{"formula": "Cd2SnSiAs4", "sg": "I-4", "xc": "r2SCAN+rVV10", "elastic tensor component C16 [GPa]": 0.6}
{"formula": "DySnGe", "sg": "Cmcm", "xc": "r²SCAN", "elastic tensor component C44 [GPa]": 43.4, "elastic tensor component C55 [GPa]": 76.4, "elastic tensor component C66 [GPa]": 51.0}
{"formula": "TaV2Si6", "sg": "C222", "xc": "r²SCAN", "elastic tensor component C44 [GPa]": 145, "elastic tensor component C55 [GPa]": 145, "elastic tensor component C66 [GPa]": 157}
{"formula": "BaGaBi2", "sg": "C2/c", "xc": "r2SCAN+rVV10", "elastic tensor component C44 [GPa]": 16.7, "elastic tensor component C55 [GPa]": 10.0, "elastic tensor component C66 [GPa]": 16.8, "elastic tensor component C15 [GPa]": -0.1, "elastic tensor component C25 [GPa]": 1.1, "elastic tensor component C35 [GPa]": 2.3}
{"formula": "SrCaN", "sg": "P21/m", "xc": "r2SCAN+rVV10", "elastic tensor component C11 [GPa]": 88.9, "elastic tensor component C12 [GPa]": 25.7, "elastic tensor component C13 [GPa]": 5.3, "elastic tensor component C22 [GPa]": 90.1, "elastic tensor component C23 [GPa]": 3.9, "elastic tensor component C33 [GPa]": 52.0}
{"formula": "Cu3ScSe3", "sg": "R-3", "xc": "r²SCAN", "elastic tensor component C11 [GPa]": 118, "elastic tensor component C12 [GPa]": 49.1, "elastic tensor component C13 [GPa]": 42.6, "elastic tensor component C33 [GPa]": 132, "elastic tensor component C44 [GPa]": 28.6, "elastic tensor component C14 [GPa]": 1.9}
{"formula": "BaCa2CuF8", "sg": "P-1", "xc": "r²SCAN", "elastic tensor component C44 [GPa]": 28.7, "elastic tensor component C55 [GPa]": 25.0, "elastic tensor component C66 [GPa]": 38.2, "elastic tensor component C14 [GPa]": 3.6, "elastic tensor component C15 [GPa]": 7.2, "elastic tensor component C16 [GPa]": 4.1}
{"formula": "Ca6RhPd5", "sg": "Cmmm", "xc": "r²SCAN", "elastic tensor component C44 [GPa]": 29.4, "elastic tensor component C55 [GPa]": 29.2, "elastic tensor component C66 [GPa]": 6.5}
{"formula": "C26H30Cu2N4O10", "sg": "P-1", "xc": "r2SCAN+rVV10", "elastic tensor component C45 [GPa]": -2.6, "elastic tensor component C46 [GPa]": -3.8, "elastic tensor component C56 [GPa]": 6.3}
{"formula": "Ag2MgTiSe4", "sg": "I-4", "xc": "r2SCAN+rVV10", "elastic tensor component C16 [GPa]": 0.4}
{"formula": "Ca2PdIn8", "sg": "P4/mmm", "xc": "r²SCAN", "elastic tensor component C11 [GPa]": 88.9, "elastic tensor component C12 [GPa]": 29.5, "elastic tensor component C13 [GPa]": 36.0, "elastic tensor component C33 [GPa]": 81.8, "elastic tensor component C44 [GPa]": 28.0, "elastic tensor component C66 [GPa]": 22.8}
{"formula": "Hf2Nb2Au", "sg": "I4/mmm", "xc": "r²SCAN", "elastic tensor component C11 [GPa]": 234, "elastic tensor component C12 [GPa]": 114, "elastic tensor component C13 [GPa]": 121, "elastic tensor component C33 [GPa]": 199, "elastic tensor component C44 [GPa]": 57.6, "elastic tensor component C66 [GPa]": 59.1}